DFT results

When iridium-193 Mössbauer spectra of La3IrIn (P21/m, #11) is calculated with r²SCAN, the isomer shift (IS) at the Ir site relative to Ir metal is 2.94 mm/s.
We ran r2SCAN+rVV10 with HSE06 band edges on C2/m HgCdO2(010) on I-42d CuPN2(110) and found that its valence band step from the substrate to the film is -0.780 eV and its conduction band step from the substrate to the film is -2.22 eV.
We ran DFT-LDA on Cu2ZnSiSe2Te2 (Fmm2, #42) (+2% [001] uniaxial strain) and found that its volume is 23 Å³/atom.
We ran PET-OMat-S (machine-learned potential) on KBaTa2O6 (Fm-3m, #225) (remark: without LO-TO splitting) and found that its maximum zone-center phonon frequency (no LO-TO splitting) is 794 cm⁻¹.
When PbPd3O8 (Pm, #6) is calculated with r²SCAN, the formation enthalpy is -0.5 eV per atom.
When Ti2Ag (I4/mmm, #139) (-1% [001] uniaxial strain) is calculated with SevenNet-l3i5 (machine-learned potential), the frequency of the lowest Γ-point optical mode (negative values denote imaginary frequencies) is 107.5 cm⁻¹.
We ran r²SCAN on Ag(BF4)3 (R3c) and found that its closest B–F contact distance is 1.33 Å and its closest Ag–F contact distance is 2.11 Å.
We ran r²SCAN on MnNiZn2 (Fm-3m, #225) and found that its real part of the dielectric function at 633 nm is -4.2 and its imaginary part of the relative permittivity at 633 nm is 12.
We ran HSE on BeCuAgSnTe4 (I-4, #82) and found that its volume is 29 Å³/atom.
We ran r²SCAN on La2ON (R-3m, #166) and found that its N 2p PDOS per atom integrated over occupied states is 3.9 and its centroid of the occupied N 2p PDOS (EF = 0) is -2.88 eV.
We ran r2SCAN and r2SCAN+rVV10 on MgBeTe2 (P-4m2, #115) and found that its maximum polar-mode LO frequency ωLO is 468 cm⁻¹.
We ran MN15-L on VSeBr (P21/m) (at 2 GPa) and found that its max. atomic spin moment ms is 2.167 Bohr magnetons.
When electrons in Ba2CaO3 (P-3m1) is calculated with r2SCAN + SOC, the maximum PF/τ at 300 K is 11 ×10¹⁰ W/(m K² s), the maximum PF/τ at 600 K is 30 ×10¹⁰ W/(m K² s) and the maximum PF/τ at 900 K is 52 ×10¹⁰ W/(m K² s).
We ran r2SCAN+D3(BJ)-ATM on Ru3As10P2 (P-1, #2) and found that its formation enthalpy is -0.3 eV per atom.
We ran r²SCAN on Ir3Rh3Pt2Al8 (C2/m, #12) and found that its volume is 14 Å³/atom.
When SrPtGeO6 (P-31c, #163) is calculated with r2SCAN shifted to the HSE06 gap, the refractive index n (λ → ∞) is 4.04, the electronic dielectric constant is 16.3, the refractive index n (λ = 589 nm) is 1.50, the optical birefringence (λ → ∞) is 1.982, the Δn at 589 nm is 0.050 and the absorption threshold for vertical transitions at α = 1 μm⁻¹ is 0.45 eV.
When holes in BaAg2SiSe4 (I-42m) is calculated with HSE06 + SOC, the S (300 K, doping 1e+18 cm⁻³) is 383 μV/K, the S (300 K, doping 1e+19 cm⁻³) is 194 μV/K and the S (300 K, doping 1e+20 cm⁻³) is 60 μV/K.
When Rb2Mg3GeAs4 (C222, #21) is calculated with r2SCAN+rVV10, the volume is 27 Å³/atom.
When LaPdAgAu (R3m, #160) is calculated with r²SCAN, the reflectance (λ = 450 nm) is 47 %, the reflectance (λ = 550 nm) is 49 %, the reflectance (λ = 633 nm) is 52 % and the reflectance (λ = 650 nm) is 54 %.
We ran r²SCAN on a neutral Cd-site vacancy (site 2 of 4) in ordered CdS0.75Te0.25 (Pm, #6) (calculated in a cell of 32 atoms) and found that its calculated largest eigenvalue gap in the neighborhood of the Fermi level is 1.329 eV and its calculated gap between the highest occupied and lowest unoccupied levels is 0.000 eV.
When KSrHfNbO6 (F-43m, #216) is calculated with MACE-MPA-0+D3(BJ) (machine-learned potential), the formation enthalpy is -3.1 eV per atom.
When Zr4CuGa (P4/mcc, #124) is calculated with GGA-PBEsol, the frequency of the lowest Γ-point optical mode (negative values denote imaginary frequencies) is 92.25 cm⁻¹.
We ran r²SCAN on NiAu2Ga2 (P21/m) and found that its density of states at the Fermi energy including spin-orbit interaction is 0.35 per eV per atom.
We ran r2SCAN shifted to the HSE06 gap on Ti2ON2 (P1, #1) and found that its calculated absorption onset relative to the band gap is 0.46 eV, its absorption threshold for vertical transitions at α = 10 μm⁻¹ is 2.92 eV, its direct absorption coefficient at 589 nm is 0.10 per μm and its theoretical maximum power conversion efficiency of a 0.5 μm thick solar cell from direct absorption is 12.4 %.